Computed values

formula; symmetry; method; net magnetic moment [μB per atom]
EuAu; No. 62; r²SCAN; 3.6